Nb2CAs MAX phase; r2SCAN+rVV10, from the Fermi surface; mean plasma frequency: 5.19 eV
ScHf3N4 [No. 221]; r2SCAN, from the Fermi surface; mean plasma frequency: 8.02 eV
Zr5Si2Bi [No. 140]; r2SCAN, from the Fermi surface; mean plasma frequency: 2.42 eV
ZrAl3-type Pd3In; r2SCAN, from the Fermi surface; mean plasma frequency: 3.26 eV
AcPt3 [Pm-3m]; r2SCAN, from the Fermi surface; mean plasma frequency: 5.01 eV
Sr4GaSi3 [Pmm2]; r2SCAN, from the Fermi surface; mean plasma frequency: 2.20 eV
Li6TlIn3 [No. 11]; r2SCAN, from the Fermi surface; mean plasma frequency: 4.59 eV
Sc3P2S [No. 194]; r2SCAN, from the Fermi surface; mean plasma frequency: 3.44 eV
HfZrPt6 [No. 194]; r2SCAN, from the Fermi surface; mean plasma frequency: 2.12 eV
Ag3Zn5Al3 [No. 156]; r2SCAN, from the Fermi surface; mean plasma frequency: 6.94 eV